Simulation summary

1. tetragonal Fe$_{4}$N$_{3}$ (I4/mmm), spin-paired calculation: r2SCAN meta-GGA (remark: doubtful: it includes the strain energy of another functional's geometry) energy relative to the ferromagnetically initialized state 548.4 meV per Fe atom